DFT results

CoSi(100) deposited on BaZnF4(010) was studied in r2SCAN+rVV10, where its closest atomic contact across the interface equals 2.13 Å and its interface dipole equals 1.08 eV.

MoC(11-20) deposited on BiGaO3(001) was studied in r2SCAN+rVV10, where its closest atomic contact across the interface equals 2.01 Å and its interface dipole equals -0.64 eV.

TiRu(110) deposited on SnTe(100) was studied in r2SCAN+rVV10, where its closest atomic contact across the interface equals 2.65 Å and its interface dipole equals 0.156 eV.

I41md NbP(001) on Fm-3m Al(111) was studied in r2SCAN+rVV10, where its closest atomic contact across the interface equals 2.65 Å.

Within r2SCAN+rVV10, Ta2AlC(0001) deposited on RbHoSe2(0001) is found to have a closest atomic contact across the interface of 3.72 Å and an interface dipole of 3.26 eV.

Al(111) deposited on K2S(111) was studied in r2SCAN+rVV10, where its closest atomic contact across the interface equals 3.47 Å and its interface dipole equals 1.12 eV.

Within r2SCAN+rVV10, Ag3Sn(021) deposited on BaGeO3(001) is found to have a closest atomic contact across the interface of 2.18 Å and an interface dipole of 1.98 eV.

Within r2SCAN+rVV10, Au(100) deposited on SnO2(110) is found to have a closest atomic contact across the interface of 2.19 Å and an interface dipole of -1.05 eV.